Calculated properties

## LaHfZr4GeNbO16 (P21)
DFT (r2SCAN) results
unit-cell volume: 565.0 Å³
number of atoms in the cell: 48
volume per atom: 11.77 Å³